First-principles data

According to r2SCAN, LaScAg2 (space group P4/mmm) has an electrons per atom (filled shells, Ag 4d) of 9.7 and a band centre from the Fermi level (filled shells, Ag 4d) of -5.21 eV.
At the r2SCAN+rVV10 level, monoclinic Tl₆Hg₃Se₂S (space group C2/m) shows an electrons per atom (filled shells, Hg 5d) of 9.9, a band centre from the Fermi level (filled shells, Hg 5d) of -7.47 eV, an electrons per atom (filled shells, Tl 6s) of 1.8, a band centre from the Fermi level (filled shells, Tl 6s) of -5.66 eV, an electrons per atom (filled shells, Tl 6p) of 1.3 and an electrons per atom (filled shells, Se 4p) of 4.5.